DFT results

[r2SCAN+rVV10 with HSE06 band edges] Ge8Se7S [P-1], F on S's site, in the growth that favours it most: formation energy with Fermi level at valence band top (charge +1) = 0.60 eV, formation energy with Fermi level at valence band top (charge 0) = 1.80 eV, formation energy with Fermi level at valence band top (charge -1) = 2.47 eV
[r2SCAN with HSE06 band edges] Ba2Cu2Cd2S5 [C2/m, #12], K dopant on a Ba site, in the growth regime where the defect forms most readily (remark: further charges may be stable): formation energy with Fermi level at valence band top (charge +1) = 1.67 eV, formation energy with Fermi level at valence band top (charge 0) = 0.73 eV, formation energy with Fermi level at valence band top (charge -1) = 1.05 eV
[r2SCAN with HSE06 band edges] Zn4V2O9 [P2_1, #4], O interstitial, in the growth regime where the defect forms most readily: formation energy with Fermi level at valence band top (charge +1) = 1.64 eV, formation energy with Fermi level at valence band top (charge 0) = 2.44 eV, formation energy with Fermi level at valence band top (charge -1) = 4.74 eV, formation energy with Fermi level at valence band top (charge -2) = 7.04 eV
[r2SCAN with HSE06 band edges] Mg4HgS5 [R3m], Hg on Mg's site, site 3a at 0 0 0.4, in the growth that favours it most: formation energy with Fermi level at valence band top (charge 0) = 0.03 eV
[r2SCAN+rVV10 with HSE06 band edges] 4H-stannic sulfide, F dopant on a S site, 2b position, (x, y, z) = (1/3, 2/3, 0.38), growth chemical potentials giving the defect its lowest E_form (remark: further charges may be stable): formation energy with Fermi level at valence band top (charge +1) = -0.99 eV, formation energy with Fermi level at valence band top (charge -1) = 3.25 eV
[r2SCAN with HSE06 band edges] ordered Sr0.5Ca0.5F2 [R-3m, #166], O dopant on a F site, 6c position, (x, y, z) = (0, 0, 0.38), growth chemical potentials minimizing the defect's E_form: formation energy with Fermi level at valence band top (charge +2) = -1.09 eV, formation energy with Fermi level at valence band top (charge +1) = -0.35 eV, formation energy with Fermi level at valence band top (charge 0) = 1.68 eV, formation energy with Fermi level at valence band top (charge -1) = 5.73 eV
[r2SCAN with HSE06 band edges] Ba4Sb6O19 [I23, #197], Si dopant on a Sb site, in the growth regime where the defect forms most readily (remark: further charges may be stable): formation energy with Fermi level at valence band top (charge 0) = 2.88 eV, formation energy with Fermi level at valence band top (charge -1) = 4.25 eV
[r2SCAN with HSE06 band edges] ZnGa4As4S [R3m, #160], vacancy on the S sublattice, in the growth regime where the defect forms most readily: formation energy with Fermi level at valence band top (charge +2) = 1.31 eV, formation energy with Fermi level at valence band top (charge +1) = 1.49 eV, formation energy with Fermi level at valence band top (charge 0) = 1.43 eV
[r2SCAN with HSE06 band edges] CaCuAs [P6_3/mmc, #194], Cu interstitial, in the growth regime where the defect forms most readily: formation energy with Fermi level at valence band top (charge +1) = 2.25 eV, formation energy with Fermi level at valence band top (charge -1) = 2.53 eV, formation energy with Fermi level at valence band top (charge -2) = 3.26 eV, formation energy with Fermi level at valence band top (charge -3) = 4.28 eV
[r2SCAN with HSE06 band edges] KMgP3O9 [P-6c2, #188], F dopant on an O site, Wyckoff position 12l (0.07, 0.41, 0.12), growth limit with the lowest defect formation energy: formation energy with Fermi level at valence band top (charge +1) = -2.21 eV, formation energy with Fermi level at valence band top (charge 0) = 2.28 eV, formation energy with Fermi level at valence band top (charge -1) = 6.32 eV
[r2SCAN with HSE06 band edges] inverse spinel magnesium orthostannate [Imma, #74], Sn interstitial, in the growth regime where the defect forms most readily (remark: further charges may be stable): formation energy with Fermi level at valence band top (charge +2) = -0.92 eV
[r2SCAN with HSE06 band edges] dirhodium trioxide(II), interstitial Li, in the growth regime where the defect forms most readily: formation energy with Fermi level at valence band top (charge +1) = 1.50 eV, formation energy with Fermi level at valence band top (charge 0) = 3.98 eV
[r2SCAN with HSE06 band edges] hexagonal Y2O2S [P-3m1], interstitial O, in the growth that favours it most: formation energy with Fermi level at valence band top (charge +3) = 2.43 eV, formation energy with Fermi level at valence band top (charge +2) = 1.78 eV, formation energy with Fermi level at valence band top (charge +1) = 1.82 eV, formation energy with Fermi level at valence band top (charge 0) = 2.09 eV, formation energy with Fermi level at valence band top (charge -1) = 4.41 eV, formation energy with Fermi level at valence band top (charge -2) = 5.36 eV
[r2SCAN+rVV10 with HSE06 band edges] BaCaMgAsP [Cmc2_1, #36], C dopant on an As site, in the growth regime where the defect forms most readily: formation energy with Fermi level at valence band top (charge +1) = 2.32 eV, formation energy with Fermi level at valence band top (charge 0) = 2.41 eV, formation energy with Fermi level at valence band top (charge -1) = 3.23 eV
[r2SCAN with HSE06 band edges] Sr2LaGaO5 [Fmmm, #69], Mg dopant on a Ga site, in the growth regime where the defect forms most readily: formation energy with Fermi level at valence band top (charge -1) = 2.30 eV
[r2SCAN+rVV10 with HSE06 band edges] InSiTe3 [P-31m], Br on Te's site, in the growth that favours it most (remark: further charges may be stable): formation energy with Fermi level at valence band top (charge +1) = -0.25 eV, formation energy with Fermi level at valence band top (charge 0) = 0.69 eV
[r2SCAN+rVV10 with HSE06 band edges] SrIn2Se4 [Fddd, #70], antisite Se on the In sublattice, Wyck. 32h, x/a = 0.09, y/b = 0.0, z/c = 0.95, allowed chemical potentials that minimize the defect's E_f (remark: further charges may be stable): formation energy with Fermi level at valence band top (charge +3) = 0.21 eV, formation energy with Fermi level at valence band top (charge +2) = 0.34 eV, formation energy with Fermi level at valence band top (charge +1) = 0.44 eV, formation energy with Fermi level at valence band top (charge 0) = 1.45 eV, formation energy with Fermi level at valence band top (charge -1) = 2.60 eV, formation energy with Fermi level at valence band top (charge -2) = 4.89 eV
[r2SCAN with HSE06 band edges] Sr3P14 [P2_1/c, #14], interstitial H, in the growth regime where the defect forms most readily: formation energy with Fermi level at valence band top (charge +1) = -0.05 eV, formation energy with Fermi level at valence band top (charge -1) = 3.34 eV
[r2SCAN with HSE06 band edges] WSb2O6 [P-1, #2], F dopant on an O site, Wyckoff position 2i (0.27, 0.4, 0.81), at the chemical potential limit that most favours the defect (remark: further charges may be stable): formation energy with Fermi level at valence band top (charge +1) = -1.96 eV, formation energy with Fermi level at valence band top (charge 0) = 0.47 eV
[r2SCAN with HSE06 band edges] Na3AgO2 [Ibam, #72], N dopant on an O site, in the growth regime where the defect forms most readily: formation energy with Fermi level at valence band top (charge +1) = 4.14 eV, formation energy with Fermi level at valence band top (charge 0) = 3.81 eV, formation energy with Fermi level at valence band top (charge -1) = 5.42 eV
[r2SCAN+rVV10 with HSE06 band edges] Rb2AgAs3Se6 [P2_1/c, #14], antisite Ag on the As sublattice, at (0.28, 0.09, 0.65), Wyckoff 4e, for the growth condition that minimizes the defect's E_f: formation energy with Fermi level at valence band top (charge +2) = 1.66 eV, formation energy with Fermi level at valence band top (charge +1) = 1.10 eV, formation energy with Fermi level at valence band top (charge 0) = 1.20 eV, formation energy with Fermi level at valence band top (charge -1) = 1.81 eV, formation energy with Fermi level at valence band top (charge -2) = 2.96 eV, formation energy with Fermi level at valence band top (charge -4) = 7.36 eV
[r2SCAN with HSE06 band edges] beta-silver bismuth diselenide, vacancy on the Ag sublattice, in the growth regime where the defect forms most readily: formation energy with Fermi level at valence band top (charge 0) = 0.21 eV, formation energy with Fermi level at valence band top (charge -1) = 0.21 eV
[r2SCAN+rVV10 with HSE06 band edges] AgGaTeSe [Cc, #9], Sr dopant on an Ag site, in the growth regime where the defect forms most readily: formation energy with Fermi level at valence band top (charge +1) = 1.07 eV, formation energy with Fermi level at valence band top (charge 0) = 2.35 eV, formation energy with Fermi level at valence band top (charge -1) = 3.68 eV
[r2SCAN+rVV10 with HSE06 band edges] RbNaS [P4/nmm, #129], vacancy on the Rb sublattice, in the growth regime where the defect forms most readily (remark: further charges may be stable): formation energy with Fermi level at valence band top (charge 0) = 1.17 eV, formation energy with Fermi level at valence band top (charge -1) = 1.94 eV
[r2SCAN+rVV10 with HSE06 band edges] RhSF [P3m1, #156], F interstitial, in the growth regime where the defect forms most readily: formation energy with Fermi level at valence band top (charge +1) = 0.26 eV, formation energy with Fermi level at valence band top (charge 0) = 1.78 eV, formation energy with Fermi level at valence band top (charge -1) = 2.59 eV
[r2SCAN+rVV10 with HSE06 band edges] ordered MgTe0.75S0.25 [Pmn2_1, #31], I dopant on a Te site, 2a (0, 0.16, 0.61), allowed μi giving the lowest defect ΔHf (remark: further charges may be stable): formation energy with Fermi level at valence band top (charge +1) = -1.67 eV
[r2SCAN with HSE06 band edges] tetragonal strontium hafnium oxide, O interstitial, in the growth regime where the defect forms most readily (remark: further charges may be stable; The perfect crystal gains by a distortion that a defect or a carrier set off in another calculation, so it is probably unstable at 0 K, and these numbers are for the undistorted form): formation energy with Fermi level at valence band top (charge +2) = 1.26 eV, formation energy with Fermi level at valence band top (charge 0) = 2.08 eV, formation energy with Fermi level at valence band top (charge -1) = 4.57 eV, formation energy with Fermi level at valence band top (charge -2) = 7.05 eV
[r2SCAN+rVV10 with HSE06 band edges] ordered Mg0.5Hg0.25Zn0.25Se [I-42m, #121], antisite Zn on the Hg sublattice, in the growth regime where the defect forms most readily: formation energy with Fermi level at valence band top (charge +2) = 1.07 eV, formation energy with Fermi level at valence band top (charge 0) = 0.07 eV
[r2SCAN+rVV10 with HSE06 band edges] Pd3P2S8 [P-3m1], N on S's site, site 6i at 0.18 0.82 0.19, in the growth that favours it most: formation energy with Fermi level at valence band top (charge +1) = 2.75 eV, formation energy with Fermi level at valence band top (charge 0) = 3.04 eV, formation energy with Fermi level at valence band top (charge -1) = 4.20 eV
[r2SCAN+rVV10 with HSE06 band edges] divanadium pentoxide [Cmcm, #63], interstitial H, in equilibrium with the host's decomposition products (remark: further charges may be stable): formation energy with Fermi level at valence band top (charge +1) = -1.78 eV, formation energy with Fermi level at valence band top (charge 0) = 1.20 eV, formation energy with Fermi level at valence band top (charge -1) = 5.89 eV
[r2SCAN with HSE06 band edges] lutetium orthotantalate [I4_1/a, #88], O interstitial, in the growth regime where the defect forms most readily (remark: further charges may be stable): formation energy with Fermi level at valence band top (charge +1) = 2.01 eV, formation energy with Fermi level at valence band top (charge 0) = 2.88 eV, formation energy with Fermi level at valence band top (charge -1) = 5.33 eV, formation energy with Fermi level at valence band top (charge -2) = 7.71 eV
[r2SCAN with HSE06 band edges] Sr2Hf3O8 [C2/m], Cl on O's site, site 4i at 0.4 0 0.54, in the growth that favours it most (remark: further charges may be stable): formation energy with Fermi level at valence band top (charge +1) = -3.38 eV, formation energy with Fermi level at valence band top (charge 0) = 1.76 eV, formation energy with Fermi level at valence band top (charge -1) = 8.03 eV